[LDA] Al2GaP2As [P3m1, No. 156], +3% (0001) biaxial strain: atomic volume = 22 Å³/atom